r²SCAN+U predicts that Fe4OF7 [No. 8] has a distance to the next valence band of its spin of 0.20 eV and a distance to the valence top of the other spin of 0.81 eV. r²SCAN+U gives MnHfO4 [No. 13] a distance to the next valence band of its spin of 0.03 eV. r²SCAN+U gives Sr3Fe2O5Cl2 [I4/mmm] a distance to the next valence band of its spin of 0.00 eV. r²SCAN+rVV10 predicts that EuGa2I6 [No. 146] has a distance to the next valence band of its spin of 0.00 eV and a distance to the valence top of the other spin of 1.80 eV. r²SCAN+rVV10 predicts that FrGdTe2 [No. 166] has a distance to the next valence band of its spin of 0.00 eV. r²SCAN+U predicts that RaNi2(AsO4)2 [No. 148] has a distance to the next valence band of its spin of 0.03 eV. r²SCAN+rVV10 gives CsCrP2SeS6 [No. 5] a distance to the next valence band of its spin of 0.08 eV. r²SCAN+U gives cobalt pyroarsenate [No. 1] a distance to the next valence band of its spin of 0.00 eV. DFT-r2SCAN predicts that BaRhV2O8 [P-3] has a distance to the next valence band of its spin of 0.06 eV. r²SCAN+rVV10 predicts that BaYMnSe4 [P-1] has a distance to the next valence band of its spin of 0.06 eV. r²SCAN+rVV10 predicts that Li2UAt6 [No. 162] has a distance to the next valence band of its spin of 0.00 eV. r²SCAN+U predicts that MgFe4(PO4)4 [No. 6] has a distance to the next valence band of its spin of 0.78 eV and a distance to the valence top of the other spin of 1.07 eV.